DFT results

Task: estimate the r²SCAN result for FeCuB2 (space group Imm2, #44).
Answer: conventional cell volume 72.39 Å³ and number of formula units Z 2

Q: What does r²SCAN give for 3C-silicon carbide?
A: The conventional cell volume is 82.67 Å³, the number of atoms in the cell is 8 and the volume per atom is 10.33 Å³.

Task: estimate the r²SCAN result for Nb2Pt3InSn2 (space group Imm2, #44).
Answer: conventional cell volume 362.7 Å³, number of formula units Z 2 and volume per atom 22.67 Å³

Q: What does r²SCAN give for Sr2Au2AsP (space group P-6m2, #187)?
A: The conventional cell volume is 143.9 Å³ and the number of formula units Z is 1.

Q: What does r²SCAN give for LaY2In (space group P4/mmm, #123)?
A: The conventional cell volume is 124.0 Å³ and the number of formula units Z is 1.

Task: estimate the r²SCAN result for HfPdGe (space group P-62m, #189).
Answer: conventional cell volume 151.7 Å³, number of atoms in the cell 9 and volume per atom 16.85 Å³

Q: What does PBE give for L12 Ni3Fe (space group Pm-3m)?
A: The conventional cell volume (4 atoms) is 44.41 Å³.

Q: What does r²SCAN give for V3BrCl5 (space group Cm, #8)?
A: The conventional cell volume (Z = 2) is 392.0 Å³.